Calculated properties

Ag₂ZnIn (No. 119)
functional: PBEsol
unit cell volume (8 atoms): 138.4 Å³
volume per atom: 17.29 Å³

Zr₅Al (No. 65)
functional: r2SCAN-L
unit cell volume: 262.0 Å³
number of formula units Z: 2

Ta3AlC (Cmcm)
functional: r2SCAN+rVV10
volume of the unit cell: 293.6 Å³
number of formula units Z: 4
volume per atom: 14.68 Å³

wurtzite AlAs (No. 186)
functional: LDA
unit cell volume: 89.91 Å³
number of formula units Z: 2

LaYSc₂Sb₂ (No. 74)
functional: SevenNet-l3i5 (machine-learned potential)
volume of the unit cell (Z = 4): 658.0 Å³

ZnRu₂O₅ (No. 31)
functional: r2SCAN
unit cell volume: 517.4 Å³
number of atoms in the cell: 48

HoAl₃ (No. 221)
functional: r2SCAN
volume of the conventional unit cell (Z = 1): 75.00 Å³

LaMoN₃ (No. 26)
functional: PBEsol
unit cell volume: 127.8 Å³
number of atoms in the cell: 10

La2ScAlO6 (R-3)
functional: SevenNet-0 (machine-learned potential)
volume of the unit cell (hexagonal axes): 369.4 Å³
number of atoms in the cell: 30

1T-NiTe₂
functional: rVV10
unit cell volume (Z = 1): 72.03 Å³

Be₂MgZnGe₄N₈ (No. 6)
functional: HSE06
volume of the unit cell: 165.8 Å³
number of formula units Z: 1

Cs₃KAu₂P₂ (No. 6)
functional: HSE06
volume of the conventional unit cell: 274.3 Å³
number of formula units Z: 1